Simulation summary

LAK predicts that alpha-ThSi2-type LaSi₂ has a conventional cell volume (12 atoms) of 266.3 Å³. SevenNet-0 (machine-learned potential) predicts that Rb2NaP in P63/mmc has a conventional cell volume (8 atoms) of 278.7 Å³.